DFT results

Task: estimate the r2SCAN+U result for Ba2BiCoO5 (Cmc21).
Answer: volume per atom 17 Å³ per atom

Q: What does r2SCANh give for GeNb2O6 (Cc, #9)?
A: The volume per atom is 13 Å³ per atom.